DFT results

Formula & Symmetry & Functional & Remark & Result \\
\hline
Co3Ag & Pmmm & PW91 & another spin order may be lower & total magnetic moment per formula unit 5.05 μB \\
monoclinic Ti$_{2}$YCaO$_{6}$ & P2$_{1}$ & r²SCAN+U & - & net moment m per formula unit 1.0 μ_B \\